Calculated properties

Q: What does OFR2 give for tongbaite (Cr3C2)?
A: The spin moment of chromium is 0.00 μ_B and the spin moment of carbon is 0.00 μ_B.

Task: estimate the r²SCAN result for a (100)-oriented KPbVO4 surface (Pnma).
Answer: surface ionization energy 5.76 eV

Task: estimate the r²SCAN result for a-Ti0.57Zr0.33Si0.1 (remark: a learned potential made the glass).
Answer: mass density (ρ) 5.305 g/cm^3, mean number of nearest neighbours 12.093, average bond length 2.980 Å and energy of formation -0.073 eV/atom

Task: estimate the OFR2 result for V3Mo3Ni2 (R32).
Answer: magnetic moment per atom 0.17 μB/atom